DFT results

r2SCAN gives Ca2Pt2AsP [Pmc2_1] a plasma energy of 0.71 eV, a Fermi velocity vF (rms) of 2.30 ×10⁵ m/s, a ρ0λ product of 233 ×10⁻¹⁶ Ω m², a smallest principal plasma frequency of 0.69 eV, a largest principal value of ωp of 0.74 eV and a ρ0λ along the best axis of 216 ×10⁻¹⁶ Ω m².

r2SCAN predicts that V2WPt8 [C2/m] has a plasma energy of 2.34 eV, a Fermi velocity vF (rms) of 2.16 ×10⁵ m/s, a ρ0λ product of 21.9 ×10⁻¹⁶ Ω m², a smallest principal plasma frequency of 1.66 eV, a largest principal value of ωp of 2.92 eV and a ρ0λ along the best axis of 14.3 ×10⁻¹⁶ Ω m².

r2SCAN predicts that TiTa2Ru [I4/mmm] has a plasma energy of 5.03 eV, a Fermi velocity vF (rms) of 5.04 ×10⁵ m/s, a ρ0λ product of 10.5 ×10⁻¹⁶ Ω m², a smallest principal plasma frequency of 3.12 eV, a largest principal value of ωp of 5.75 eV and a ρ0λ along the best axis of 8.12 ×10⁻¹⁶ Ω m².

r²SCAN+U+rVV10 gives HgVCl3 [P-1] a plasma energy of 2.35 eV, a Fermi velocity vF (rms) of 3.45 ×10⁵ m/s, a ρ0λ product of 54.0 ×10⁻¹⁶ Ω m², a smallest principal plasma frequency of 0.31 eV, a largest principal value of ωp of 4.01 eV and a ρ0λ along the best axis of 20.7 ×10⁻¹⁶ Ω m².

r2SCAN gives HfFeB4 [Cmmm] a plasma energy of 2.24 eV, a Fermi velocity vF (rms) of 2.74 ×10⁵ m/s, a ρ0λ product of 28.7 ×10⁻¹⁶ Ω m², a smallest principal plasma frequency of 2.07 eV, a largest principal value of ωp of 2.44 eV and a ρ0λ along the best axis of 23.7 ×10⁻¹⁶ Ω m².

r2SCAN gives Ag3Sc3SnSe8 [R-3m] a plasma energy of 0.33 eV, a Fermi velocity vF (rms) of 2.21 ×10⁵ m/s, a smallest principal plasma frequency of 0.19 eV, a largest principal value of ωp of 0.38 eV and a ρ0λ along the best axis of 843 ×10⁻¹⁶ Ω m².

r2SCAN predicts that BaSr8In2 [C2/m] has a plasma energy of 1.44 eV, a Fermi velocity vF (rms) of 2.35 ×10⁵ m/s, a ρ0λ product of 60.5 ×10⁻¹⁶ Ω m², a smallest principal plasma frequency of 1.22 eV, a largest principal value of ωp of 1.74 eV and a ρ0λ along the best axis of 43.9 ×10⁻¹⁶ Ω m².

r2SCAN gives ScMnPt2 [Pmmm] a plasma energy of 5.31 eV, a Fermi velocity vF (rms) of 7.18 ×10⁵ m/s, a ρ0λ product of 13.3 ×10⁻¹⁶ Ω m², a smallest principal plasma frequency of 3.17 eV, a largest principal value of ωp of 6.18 eV and a ρ0λ along the best axis of 9.98 ×10⁻¹⁶ Ω m².